With HSE06, we obtain for orthorhombic La2Au3Cu (Pmm2) a density of states within about 0.2 eV of the Fermi level of 0.638 states/eV per atom.
With r²SCAN, we obtain for cubic RhNiCuGa (F-43m) a density of states within about 0.2 eV of the Fermi level of 0.362 states/eV per atom and a mean Fermi velocity of 4.951 10⁵ m/s.
With r²SCAN, we obtain for rhombohedral Ba2NiAl (R3m) a density of states within about 0.2 eV of the Fermi level of 1.105 states/eV per atom, a mean Fermi velocity of 2.746 10⁵ m/s, an elastic constant C11 of 16.90 GPa, an elastic constant C12 of 20.68 GPa, an elastic constant C13 of 5.88 GPa and an elastic constant C33 of 26.10 GPa.
With GGA-PBEsol, we obtain for a (010) slab of monoclinic La2Ru2Ga2C (C2/m) (10.6 Å slab) a density of states within about 0.2 eV of the Fermi level of 0.725 states/eV per atom.
Calculations on a (101) slab of tetragonal Ag3Cu2 (P4/nmm) (11.2 Å slab) with HSE06 yield a density of states within about 0.2 eV of the Fermi level of 0.248 states/eV per atom.
Calculations on Sc2PdAl6 (P-3m1) (on the lattice of Y2PdAl6) with OFR2 yield a density of states within about 0.2 eV of the Fermi level of 0.499 states/eV per atom.
Calculations on a (11-20) slab of rhombohedral Ta3W3Mo (R3m) (11.3 Å slab) with HSE06 yield a density of states within about 0.2 eV of the Fermi level of 0.576 states/eV per atom.
Calculations on rhombohedral Pd3InSnBi (R3) (using the Au3InSnBi cell parameters) with GGA-PBEsol yield a density of states within about 0.2 eV of the Fermi level of 0.418 states/eV per atom.
Calculations on CaCu2Au3 (P6/mmm) with GGA-PBEsol yield a density of states within about 0.2 eV of the Fermi level of 0.376 states/eV per atom, a shear modulus (Hill average) of 45.05 GPa, a Young's modulus (Hill average) of 119.8 GPa, an elastic constant C11 of 171.5 GPa, an elastic constant C12 of 88.87 GPa and an elastic constant C13 of 83.41 GPa.
With HSE12s, we obtain for Y3Co2Ni (P4/mmm) a density of states within about 0.2 eV of the Fermi level of 0.451 states/eV per atom, a spin polarisation near the Fermi level of 24.77 % and a largest spin moment on one atom of 1.658 μB.
With r²SCAN, we obtain for tetragonal TaW2Al5 (P4/mmm) a density of states within about 0.2 eV of the Fermi level of 0.606 states/eV per atom.
Calculations on Bi2RuNiO6 (P4/mmm) with LDA yield a density of states within about 0.2 eV of the Fermi level of 0.704 states/eV per atom, a spin polarisation near the Fermi level of -14.98 % and a largest spin moment on one atom of 0.846 μB.
Calculations on trigonal PtSeTe (P-3m1) with MGGAC yield a density of states within about 0.2 eV of the Fermi level of 0.331 states/eV per atom.
Calculations on rhombohedral YCo2NiGa4 (R-3m) (-0.5% axial strain in the [0001] direction) with r²SCAN yield a density of states within about 0.2 eV of the Fermi level of 0.522 states/eV per atom, an energy relative to the unstrained cell of 0.174 meV/atom and a uniaxial stress, positive in tension of -0.752 GPa.
Calculations on CsDyO2 (R-3m) (on the lattice of RbDyO2) with PBEsol+SOC (remark: doubtful: the run may have ended in a false, metastable or unconverged electronic or spin state) yield a density of states within about 0.2 eV of the Fermi level of 1.212 states/eV per atom and a largest orbital moment on one atom, in size of 2.761 μB.
With r²SCAN, we obtain for a (010) slab of orthorhombic Sc3CoAg2 (Cmmm) (13.7 Å slab) a density of states within about 0.2 eV of the Fermi level of 0.765 states/eV per atom.